First-principles data

Formula; Space group; Functional; Result
SrCo2O4; Ama2; r2SCAN+U; density 4.49 g/cm³
LiBeSi3N5; P21; DFT (PBE); "density 3.07 g/cm³; energy above competing phases 35 meV/atom; cohesive energy 5.66 eV/atom"
Ca3Zn3W2O12; Ia-3d; r2SCAN meta-GGA; "density 5.92 g/cm³; energy above competing phases 11 meV/atom; cohesive energy 5.57 eV/atom"
K3CrAs2; Ibam; r2SCAN meta-GGA; "density 2.80 g/cm³; cohesive energy 2.43 eV/atom; states at Fermi level 0.30 per eV per atom"